DFT results

| Crystal | Symmetry | Functional | Result |
|---|---|---|---|
| ordered LuIn1.5Ga1.5 | No. 25 | PET-OMAD-S (machine-learned potential) | unit-cell volume (8 atoms) 165.7 Å³ |
| B2Ba3O6P2Sr3 | No. 187 | PBEsol | unit cell volume 322.7 Å³; number of formula units Z 1 |